{"compound": "LuRu2Sn", "space_group": "Fm-3m", "method": "GGA-PBEsol", "volume of the conventional unit cell [Å³]": 269.8, "number of atoms in the cell": 16}
{"compound": "BaBiO2Cl", "space_group": "Cmcm", "method": "PET-MAD-S 1.6 (machine-learned potential)", "unit-cell volume [Å³]": 441.1, "number of formula units Z": 4}
{"compound": "Cu(NO₃)₂", "space_group": "P-1, triclinic", "method": "r2SCAN+rVV10", "volume of the unit cell [Å³]": 199.6, "number of formula units Z": 2}
{"compound": "Ta₂MoSi₂", "space_group": "P4/mbm, tetragonal", "method": "MACE-MPA-0 (machine-learned potential)", "unit cell volume (Z = 2) [Å³]": 147.7}
{"compound": "LaAuN", "space_group": "P4/nmm", "method": "optPBE-vdW", "unit cell volume [Å³]": 112.6, "number of atoms in the cell": 6}
{"compound": "K₃SH", "space_group": "Pm-3m, cubic", "method": "SCAN+rVV10", "cell volume V [Å³]": 124.0, "number of atoms in the cell": 5}
{"compound": "ZrMo₂Se₈", "space_group": "P-3m1, trigonal", "method": "HSE06+D3(BJ)", "cell volume (Z = 1) [Å³]": 292.1, "volume per atom [Å³]": 26.55}
{"compound": "ilmenite-type ZnTiO₃", "space_group": "R-3, rhombohedral", "method": "LDA", "unit cell volume (hexagonal axes) [Å³]": 296.6, "number of formula units Z": 6, "volume per atom [Å³]": 9.888}
{"compound": "Ga₃BP₄", "space_group": "I-42m, tetragonal", "method": "MACE-MPA-0 (machine-learned potential)", "volume of the unit cell (32 atoms) [Å³]": 583.3, "volume per atom [Å³]": 18.23}
{"compound": "Sr₂CaAg", "space_group": "P4mm, tetragonal", "method": "GGA-PBEsol", "volume of the unit cell [Å³]": 147.5, "number of formula units Z": 1}
{"compound": "NdRuGe", "space_group": "P4/nmm, tetragonal", "method": "r²SCAN", "unit cell volume (Z = 2) [Å³]": 127.1}
{"compound": "Mg3Ni2Ga", "space_group": "Fd-3m", "method": "GGA-PBE", "unit cell volume [Å³]": 1517, "number of atoms in the cell": 96}
{"compound": "CSi5", "space_group": "P3m1", "method": "GGA-PBE", "cell volume (Z = 1) [Å³]": 101.8}
{"compound": "Nb₃N", "space_group": "Cmcm, orthorhombic", "method": "r²SCAN", "cell volume V [Å³]": 243.4, "number of formula units Z": 4, "volume per atom [Å³]": 15.21}
{"compound": "monoclinic CaC₂-III", "method": "r2SCAN+D3(BJ)-ATM", "unit-cell volume [Å³]": 191.5, "number of atoms in the cell": 12}
{"compound": "Ba₄Mg₄PbGe₃", "space_group": "I4mm, tetragonal", "method": "r²SCAN", "unit cell volume [Å³]": 724.0, "number of formula units Z": 2}
{"compound": "Eu₃Ag₃Sb₄", "space_group": "I-43d, cubic", "method": "PBE+U", "unit cell volume [Å³]": 1118, "number of formula units Z": 4, "volume per atom [Å³]": 27.95}
{"compound": "Mg₂SnZnO₄", "space_group": "P4/mmm, tetragonal", "method": "GGA-PBEsol", "unit cell volume (8 atoms) [Å³]": 92.76}
{"compound": "In2GaAlSb2As2", "space_group": "Cm", "method": "PET-OMat-S+D3(BJ) (machine-learned potential)", "volume of the unit cell [Å³]": 457.4, "number of formula units Z": 2}
{"compound": "ordered Si₀.₅Sn₀.₅", "space_group": "P3m1, trigonal", "method": "LDA", "unit cell volume [Å³]": 157.3, "number of atoms in the cell": 6}
{"compound": "AgHgAlTe3", "space_group": "Cm", "method": "PET-OMat-S+D3(BJ) (machine-learned potential)", "unit cell volume (Z = 2) [Å³]": 380.7}
{"compound": "diamond-cubic Ge", "space_group": "Fd-3m, cubic", "method": "GFN1-xTB (tight binding)", "unit cell volume [Å³]": 195.2, "number of atoms in the cell": 8}
{"compound": "La₂ON", "space_group": "P4/mmm, tetragonal", "method": "r2SCAN+rVV10", "unit cell volume (4 atoms) [Å³]": 70.48, "volume per atom [Å³]": 17.62}
{"compound": "γ-PtBi₂", "method": "GGA-PBEsol", "unit-cell volume [Å³]": 229.9, "number of formula units Z": 3}